Calculated properties

Compound & Space group & Functional & Remark & Result \\
\hline
bcc Co & - & DFT (r2SCAN) & - & cell volume (2 atoms) 21.90 Å³ \\
Dy5Si3O12N & P63/m & DFT (PBEsol) & - & cell volume (42 atoms) 515.3 Å³ \\
Pd2Ni3 & I4/mmm & SevenNet-l3i5 (machine-learned potential) & doubtful: it relaxed to a cell whose proportions differ from the given one's by over 8% & cell volume 134.8 Å³; number of atoms in the cell 10 \\
Fe & Fm-3m & MACE-MPA-0 (machine-learned potential) & - & cell volume (4 atoms) 41.18 Å³ \\
Na2CdSTe & P3m1 & DFT (r2SCAN) & - & cell volume 131.6 Å³; number of atoms in the cell 5 \\
Mg2PdAu8 & C2/m & PET-OMAD-S (machine-learned potential) & - & cell volume (Z = 2) 365.1 Å³; volume per atom 16.60 Å³ \\
AgRa2ReO6 & Fm-3m & DFT (PBEsol) & - & cell volume (Z = 4) 610.0 Å³ \\
HfTaSe4 & P2/m & PBE+D3(BJ) & - & cell volume 134.2 Å³; number of formula units Z 1 \\